Computed values

cubic Ba4O3 in No. 215
functional: r2SCAN+rVV10
energy above hull (E_hull): 123 meV per atom
atomisation energy per atom: 4.80 eV per atom
crystallographic density D_x: 4.53 g/cm^3

KMnO2 in P21/m
functional: r2SCAN+U
energy above hull (E_hull): 0.0 meV per atom
crystallographic density D_x: 3.53 g/cm^3